First-principles data

formula; space group; system; method; remark; surface energy per unit area [J/m2]
ordered Ta0.5Nb0.5O2; I41; (101) surface plane; r2SCAN meta-GGA; may be polar; 1.25
SrGa2Sb2O7; R32; (10-14) surface, ending in O over Ga, O and SbO; r2SCAN meta-GGA; -; 0.79
Sb3S4Cl; Cc; (10-1) surface plane; r2SCAN meta-GGA; -; 0.06
Al5As3Sb2; R3m; (11-20) surface, 8.3 Å film; HISS+SOC; doubtful: it includes the strain energy of another functional's geometry; 0.72
ordered ZnGeAs0.5P1.5; C2; (201) surface plane; r2SCAN meta-GGA; -; 0.89
double perovskite Sr2YbSbO6; -; (010) surface plane, O-terminated, with O and SrO beneath; r2SCAN meta-GGA; -; 1.41
Ga2Al3BiSb3As; P1; (10-3) surface plane; r2SCAN meta-GGA; -; 0.60
Hf-Zr-Ir compound HfZr2Ir3; Immm; (001) surface plane; r2SCAN meta-GGA; -; 1.65